DFT results

1. Ti$_{3}$PdPt$_{2}$In$_{3}$ in P$\bar{6}$, #174: MACE-MPA-0 (machine-learned potential) cell volume V (9 atoms) 161.8 Å³